Calculated properties

As measured, TiO2 (anatase, I41/amd) has a smallest direct gap of 3.5 eV. HSE06 predicts that TiO2 [P63/mmc] has a calculated Eg (direct) of 4.925 eV and a 50th-percentile optical transition energy of 8.319 eV.
LDA gives Sn2GeS6 [R-3] (at 4 GPa) a calculated Eg (direct) of 1.105 eV.